## Ba<sub>2</sub>O<sub>6</sub>TaTi (space group Fm-3m)
r2SCAN results
remark: the magnetic order is undecided
magnetization M: 0.07 μ_B/atom